compound & space group & case & method & remark & γ_el [mJ/(mol K²)] \\
\hline
In3Ag2Co2Sb3 & No. 156 & - & PBEsol+DMFT & - & 15.29 \\
MoSi & Pm-3m & - & PBEsol+DMFT & - & 8.082 \\
MnGa2Al6 & P-62m & -2% uniaxial strain along [0001] & PBEsol+DMFT & - & 7.560 \\
NiNb2S4Se2 & No. 12 & +2.4% shear strain between [001] and [010] & PBEsol+DMFT & - & 4.608 \\
FeIr3 & Pm-3m & +1.6% uniaxial strain along [001] & PBEsol+DMFT & - & 15.088 \\
Zr2OsCo & No. 166 & +3% biaxial strain in the (110) plane & PBEsol+DMFT & not the ground state & 19.052 \\
LaCo2AsN & No. 63 & (100) facet, 5.6 Å film & PBEsol+DMFT & - & 27.080 \\
W3Nb & Ama2 & - & PBEsol+DMFT & - & 7.416 \\
Ti4GaSiC2 & P-6m2 & - & PBEsol+DMFT & - & 6.872 \\
WV2S2Se4 & P3m1 & - & PBEsol+DMFT & - & 27.855 \\
Zr4Ni4LiAg & No. 83 & - & PBEsol+DMFT & - & 19.47 \\
TiSn2Se6 & No. 148 & - & PBEsol+DMFT & - & 8.154 \\
NbNiSi & Imma & - & PBEsol+DMFT & - & 5.394 \\
TiRh3B & Pm-3m & - & PBEsol+DMFT & - & 1.460 \\
VZrPt2S8 & No. 156 & - & PBEsol+DMFT & - & 47.45 \\
NiZn2Al & No. 194 & - & PBEsol+DMFT & - & 2.412 \\